- Tm-Hg compound TmHg₃ (space group P6₃/mmc): DFT (r2SCAN) ρλ figure of merit along the worst transport axis 14.3 ×10⁻¹⁶ Ω m²
- rubidium platinum arsenide Rb₂PtAs₂ (space group Cmcm), (100)-oriented surface, 13.2 Å film: DFT (PBEsol) surface electron affinity 2.03 eV
- Fd-3m ScNi2(111) on Fd-3m YNi2(111): r²SCAN+rVV10 work of separation W_sep 4.22 J/m², minimum distance across the interface d_min 2.51 angstrom, V_CPD 1.44 eV
- Ni-Pt-Ga compound NiPt₆Ga (space group P4/mmm): DFT (r2SCAN) Ni-site V_zz 1.38 ×10²¹ V/m², EFG asymmetry (Ni) 0.75, absolute value of eQV_zz/h at the nickel nucleus 5.40 MHz, highest-frequency Ni NQR line 2.94 MHz, Ga-site V_zz 0.53 ×10²¹ V/m²
- Y-Ru-Pt compound Y₂RuPt (space group P4/mmm): DFT (r2SCAN) unscreened Drude plasma energy 4.83 eV, lowest unscreened intraband plasma energy over electric-field directions 4.55 eV, lowest plasmon excitation energy 10.90 eV, plasmonic FOM (−Re ε/Im ε) at 633 nm 0.13, absorptance averaged over the solar spectrum in the opaque limit 40 %, visible light transmission (VLT) through a 10 nm film 35 %
- Ta-Co-Ni compound TaCo₂Ni (space group I-4m2): SevenNet-0 (machine-learned potential) (remark: without LO-TO splitting) highest phonon wavenumber at q = 0 (without LO–TO splitting) 233 cm^-1
- ordered Mg₀.₂₅Hg₀.₇₅Se (space group P-43m), Se-site F: hybrid DFT (HSE06) (1+/0) defect level above the top of the valence band 0.77 eV, (1+/0) defect level below the bottom of the conduction band 0.00 eV
- zirconium niobium germanide ZrNb₂Ge₂ (space group P4/mbm): DFT (r2SCAN) G-modulus 103 GPa, Young's modulus 257 GPa, Poisson's coefficient ν 0.24, theoretical density 8.01 g/cm³, bulk modulus under hydrostatic loading 168 GPa, universal anisotropy index A^U 0.04
- ordered Mg₀.₅Zn₀.₅Se₀.₅S₀.₅ (space group P3m1): DFT (r2SCAN) Mg-site V_zz -0.24 ×10²¹ V/m², EFG asymmetry (Mg) 0.00, absolute value of eQV_zz/h at the magnesium nucleus 1.15 MHz, highest-frequency Mg NQR line 0.344 MHz, Zn-site V_zz -0.147 ×10²¹ V/m², EFG asymmetry (Zn) 0.00
- Ni₂Si(101) [Pnma] grown on Ba₄As₂O(110) [I4/mmm]: r²SCAN+rVV10 (remark: this method failed a lab check: work of separation) work of separation W_sep 1.28 J/m²
- strontium palladium copper silicide Sr₂PdCu₆Si (space group R-3m): DFT (r2SCAN) lightness in the CIE L*a*b* color space 81, CIELAB a* 1, CIELAB yellow-blue coordinate b* 4, C* (CIELAB color) 5
- Tl2InSbBr6 (space group R3): r²SCAN+rVV10 absolute value of eQV_zz/h at the antimony nucleus 77.5 MHz, highest-frequency Sb NQR line 23.3 MHz
- lanthanum gallium silicide La₂Ga₃Si (space group P-6m2): DFT (r2SCAN) unscreened Drude plasma energy 3.83 eV, lowest unscreened intraband plasma energy over electric-field directions 3.11 eV, lowest plasmon excitation energy 13.23 eV, absorptance averaged over the solar spectrum in the opaque limit 49 %, visible light transmission (VLT) through a 10 nm film 25 %, hyperbolic spectral bandwidth Δ(ħω) 0.00 eV
- YZn3Ga2 (space group Immm): DFT (r2SCAN) Y 4d partial density of states at the Fermi level per eV per Y atom 0.48, Zn 3d partial density of states at the Fermi level per eV per Zn atom 0.007, Ga 4s partial density of states at the Fermi level per eV per Ga atom 0.037, Ga 4p partial density of states at the Fermi level per eV per Ga atom 0.20
- ordered RbAl₀.₅Ga₀.₅Se₁.₅S₀.₅ (space group P1): DFT (PBEsol) orientationally averaged effective hole mass (harmonic average) 1.216 m₀, Hill-averaged shear modulus G_H 7.60 GPa, Hill Young's modulus E_H 19.58 GPa, highest phonon frequency at q = 0 for the cell used in the calculation 435.3 cm^-1, energy of mixing ΔE_mix (reference states: Rb₂Al₂Se₃S and Rb₂Ga₂Se₃S, both in space group P1) 1.839 meV/atom, VRH Poisson's ratio 0.288
- Sr₂Ag₂TeSF₂ (space group P4mm): DFT (r2SCAN) G-modulus 27.4 GPa, Young's modulus 71.1 GPa, Poisson's coefficient ν 0.29, theoretical density 5.88 g/cm³, bulk modulus under hydrostatic loading 57.2 GPa, universal anisotropy index A^U 0.42